Simulation summary

r2SCAN+U run on rhombohedral potassium hexafluorovanadate(V) (KVF6) in R-3 finished: mean voltage with Li down to 1.5 V = 2.76 V, capacity for Li down to 1.5 V = 657 mAh/g, change of volume with Li down to 1.5 V = 17 %
DFT-r2SCAN run on BiRuF6 in R-3 finished: mean voltage with Li down to 1.5 V = 3.36 V, capacity for Li down to 1.5 V = 379 mAh/g, change of volume with Li down to 1.5 V = 20 %